{"formula": "silver copper bromide AgCuBr4", "sg": "C2/c, No. 15", "xc": "r²SCAN+rVV10", "unit-cell volume [Å³]": 646.1, "number of formula units Z": 4, "volume per atom [Å³]": 26.92}
{"formula": "Cd14GeTe16", "sg": "P-42m", "xc": "r²SCAN+rVV10", "unit-cell volume [Å³]": 1070, "number of formula units Z": 1}
{"formula": "Na3LiZnFeO6", "sg": "C2, No. 5", "xc": "r²SCAN+U", "unit-cell volume (Z = 2) [Å³]": 243.4}
{"formula": "Zr2VMo", "sg": "Fm-3m", "xc": "DFT-r2SCAN", "remark": "not the ground state", "unit-cell volume (16 atoms) [Å³]": 303.1}
{"formula": "KHf4CN4", "sg": "R-3m", "xc": "DFT-r2SCAN", "unit-cell volume (hexagonal axes) [Å³]": 393.9, "number of formula units Z": 3, "volume per atom [Å³]": 13.13}
{"formula": "Ti4AgBi", "sg": "Cmmm", "xc": "DFT-r2SCAN", "unit-cell volume (12 atoms) [Å³]": 222.1}
{"formula": "monoclinic boron trisulfide", "sg": "P21/c, No. 14", "xc": "AM05", "remark": "it relaxed far from the starting structure", "unit-cell volume (40 atoms) [Å³]": 2042}
{"formula": "NbO", "sg": "Pm-3m", "xc": "SevenNet-0 (machine-learned potential)", "unit-cell volume [Å³]": 77.52, "number of atoms in the cell": 6}
{"formula": "KMnAs", "sg": "P4/nmm", "xc": "PET-OMat-S (machine-learned potential)", "unit-cell volume (Z = 2) [Å³]": 158.2, "volume per atom [Å³]": 26.37}
{"formula": "Y2Mn3P4", "sg": "C2/m", "xc": "r²SCAN+rVV10", "unit-cell volume [Å³]": 684.7, "number of atoms in the cell": 36}
{"formula": "gadolinium zirconium oxide Gd4Zr3O12", "sg": "P-1, No. 2", "xc": "DFT-r2SCAN", "unit-cell volume (38 atoms) [Å³]": 515.3}
{"formula": "Li3LaAs2", "sg": "P-3m1", "xc": "DFT-PBEsol", "unit-cell volume [Å³]": 111.9, "number of atoms in the cell": 6}
{"formula": "vanadium oxymonochloride", "sg": "Pmmn, No. 59", "xc": "RPBE", "remark": "it relaxed far from the starting structure", "unit-cell volume (6 atoms) [Å³]": 121.9, "volume per atom [Å³]": 20.31}
{"formula": "GaB3As4", "sg": "P-43m", "xc": "MACE-MPA-0 (machine-learned potential)", "unit-cell volume [Å³]": 127.7, "number of formula units Z": 1}
{"formula": "intermetallic Y2RhZn6", "sg": "P-3m1, No. 164", "xc": "DFT-r2SCAN", "unit-cell volume [Å³]": 156.4, "number of formula units Z": 1}
{"formula": "Sc2TaNbGe2", "sg": "P-4m2", "xc": "MACE-MPA-0 (machine-learned potential)", "unit-cell volume [Å³]": 114.2, "number of atoms in the cell": 6}